When trigonal La2CaC (No. 164) is calculated with r2SCAN, the atomization energy per atom is 4.53 eV/atom and the crystallographic density Dx is 4.30 g/cc.
We ran r2SCAN on orthorhombic Ca3Ba7 (No. 38) and found that its atomization energy per atom is 2.03 eV/atom and its crystallographic density Dx is 3.05 g/cc.
When monoclinic AmI3O9 (No. 14) is calculated with r2SCAN, the atomization energy per atom is 3.36 eV/atom, the crystallographic density Dx is 6.11 g/cc and the E_form (SOC) is -0.923 eV/atom.
When tetragonal TlLi2SbO4 (No. 121) is calculated with AFQMC, the atomization energy per atom is 3.990 eV/atom.
We ran AFQMC on fluorite-type SiO2 and found that its atomization energy per atom is 5.170 eV/atom. In experiments on SiO2 (phase not stated), the cohesive energy is 445.8 kcal/mol, or 6.444 eV per atom (atomization enthalpy of polymeric solid).
We ran r2SCAN on tetragonal ZnLaCa (No. 107) and found that its atomization energy per atom is 2.68 eV/atom and its crystallographic density Dx is 4.40 g/cc.
When rhombohedral NpY3Rb3S8 (No. 166) is calculated with r2SCAN+rVV10, the atomization energy per atom is 5.10 eV/atom, the crystallographic density Dx is 3.92 g/cc and the E_form (SOC) is -2.113 eV/atom.
When monoclinic NpMg2Na3Se6 (No. 12) is calculated with r2SCAN, the atomization energy per atom is 3.61 eV/atom, the crystallographic density Dx is 4.84 g/cc and the E_form (SOC) is -1.434 eV/atom.
When LaO (Fddd) is calculated with r2SCAN+rVV10, the atomization energy per atom is 6.60 eV/atom and the crystallographic density Dx is 5.14 g/cc.
When K3BiPu3Se8 (R-3m) is calculated with r2SCAN+rVV10, the atomization energy per atom is 4.07 eV/atom, the crystallographic density Dx is 5.99 g/cc and the E_form (SOC) is -1.520 eV/atom.
When monoclinic AlAgBa3 (No. 11) is calculated with r2SCAN, the atomization energy per atom is 2.67 eV/atom and the crystallographic density Dx is 4.33 g/cc.